Computed values

1. Co$_{2}$Al$_{5}$ [P6$_{3}$/mmc], palladium-on-aluminum substitution (Pd$_{Al}$) (next to 6 Al and 6 Co), 1 in every 20 substituted: HSE density of states within about 0.4 eV of the Fermi level 0.254 states/eV per atom
2. La$_{2}$MgAg$_{4}$Ga$_{3}$ [P$\bar{4}$m2]: r²SCAN states at the Fermi level per eV per atom of its element (La 5d) 1.31, states at the Fermi level per eV per atom of its element (La 4f) 0.11, states at the Fermi level per eV per atom of its element (Ag 4d) 0.087, states at the Fermi level per eV per atom of its element (Ga 4s) 0.032, states at the Fermi level per eV per atom of its element (Ga 4p) 0.85
3. WCo$_{2}$Ni [I$\bar{4}$m2], (100)-oriented surface, film thickness 7.1 Å: r²SCAN work function 4.80 eV
4. bixbyite In$_{2}$O$_{3}$, chlorine-on-oxygen substitution (Cl$_{O}$), in the growth limit that most favours this defect: r²SCAN with HSE06 band edges (remark: further charges may be stable) formation energy with Fermi level at valence band top (charge 0) 1.57 eV
5. RbNpCl2F6 [Immm]: r²SCAN+rVV10 sizes of spin moments (with spin-orbit coupling, Np) 1.63 μB, net spin moment (with spin-orbit coupling) 1.87 μB per formula unit
6. Sr$_{2}$MnSb$_{2}$ [Pnma]: r²SCAN+rVV10 energy above hull 0.0 meV/atom, cohesive energy 3.61 eV/atom, density 4.93 g/cm³, formation energy with spin-orbit coupling -1.018 eV/atom
7. Sc$_{2}$Ga$_{2}$Al [Fdd2]: r²SCAN (remark: metallic, and in good metals electrons carry most of the heat) bulk over shear modulus 1.61, longitudinal sound speed 5.91 km/s, transverse sound speed 3.45 km/s, mean sound speed 3.82 km/s, Debye temperature 430 K, minimum lattice thermal conductivity 1.0 W/(m K)
8. PdO$_{2}$ [Pnma], wavelength: 248: HSE refractive index at 248 nm on HSE06's bands 2.98, birefringence at 248 nm on HSE06's bands 0.925